First-principles data

Tb3Si2O6Cl5 (C2/m) by DFT-r2SCAN → main component V_zz of the EFG tensor at Si 3.83 ×10²¹ V/m², EFG asymmetry parameter η at the Si site 0.63
Ba4ZrTi3O12 (I4mm, #107), holes by r²SCAN + spin-orbit coupling → maximum PF/τ at 300 K 13 ×10¹⁰ W/(m K² s), maximum PF/τ at 600 K 30 ×10¹⁰ W/(m K² s), maximum PF/τ at 900 K 44 ×10¹⁰ W/(m K² s)
beryllium sulfide (110) deposited on zinc metavanadate (201) by r²SCAN+rVV10 → separation work 0.922 J/m^2, shortest interatomic distance across the interface 1.56 Å, dipole-induced potential shift at the interface -0.897 eV
Y4Mg3In (R-3m) by DFT-r2SCAN → heat of formation -0.27 eV/atom